Computed values

formula  space group  method  result
intermetallic YRhAl  No. 62  DFT-r2SCAN  superconducting gap Δ 0.20 meV; spread in the pairing gap Δ 42 %; superconducting London penetration depth 67 nm; ξ 270 nm; Sommerfeld constant γ including the electron-phonon factor (1 + λ) 6.5 mJ/(K² mol of formula units); Fermi-level density of states g(E_F) summed over spin 0.60 per eV per atom
intermetallic CoGa2Al6  No. 189  DFT-r2SCAN  superconducting gap Δ 0.52 meV; spread in the pairing gap Δ 120 %; superconducting London penetration depth 41 nm; ξ 230 nm; Sommerfeld constant γ including the electron-phonon factor (1 + λ) 9.8 mJ/(K² mol of formula units); Fermi-level density of states g(E_F) summed over spin 0.26 per eV per atom
intermetallic Y3Ni6Ga2  No. 229  DFT-r2SCAN  superconducting gap Δ 0.047 meV; superconducting London penetration depth 110 nm; ξ 690 nm; Sommerfeld constant γ including the electron-phonon factor (1 + λ) 22 mJ/(K² mol of formula units); Fermi-level density of states g(E_F) summed over spin 0.60 per eV per atom; ħΩ_p 2.2 eV